VNi2Ga (P4/mmm) | r2SCAN | volume of the unit cell (Z = 1): 47.22 Å³ | volume per atom: 11.81 Å³
Ba2O9SrY4 (R32, no. 155) | r2SCAN | volume of the unit cell (hexagonal axes): 1600 Å³ | number of atoms in the cell: 96
Ga3In2P3Te3 (Pmm2, no. 25) | HISS | volume of the unit cell (Z = 1): 290.2 Å³ | volume per atom: 26.39 Å³
As2CuMgSm (P3m1, no. 156) | r2SCAN | volume of the unit cell: 328.6 Å³ | number of atoms in the cell: 15 | volume per atom: 21.91 Å³
C2NbSi (R3m, no. 160) | PET-OMAD-S (machine-learned potential) | volume of the unit cell (hexagonal axes, Z = 3): 146.0 Å³
Cs2IrClBr5 (I4mm) | PET-OMat-S (machine-learned potential) | volume of the unit cell (Z = 2): 651.7 Å³
AuCrO2 (C2/m, no. 12) | SevenNet-0 (machine-learned potential) (remark: doubtful) | volume of the unit cell (Z = 2): 101.5 Å³
Cs2PtF6 (Fm-3m) | PBEsol | volume of the unit cell: 721.2 Å³ | number of atoms in the cell: 36
AgHS (Fdd2, no. 43) | r2SCAN | volume of the unit cell: 895.7 Å³ | number of formula units Z: 16
K3NaTe2O8 (P-3m1) | optB88-vdW | volume of the unit cell: 244.1 Å³ | number of formula units Z: 1 | volume per atom: 17.43 Å³
KTe (Pbam, no. 55) | PBEsol | volume of the unit cell: 273.2 Å³ | number of atoms in the cell: 8 | volume per atom: 34.16 Å³
Cs2GeF4Br2 (I4/mmm) | HSE06 | volume of the unit cell (Z = 2): 536.5 Å³
I6TeTl2 (P21/c, no. 14) | PBE+D3 | volume of the unit cell: 716.0 Å³ | number of atoms in the cell: 18
Cu2O (Pn-3m) | PBEsol | volume of the unit cell (Z = 2): 75.20 Å³
GaOZr3 (Cmcm, no. 63) | r2SCAN | volume of the unit cell: 339.0 Å³ | number of atoms in the cell: 20
V2Pt3 (I4/mmm) | PBEsol | volume of the unit cell: 139.9 Å³ | number of atoms in the cell: 10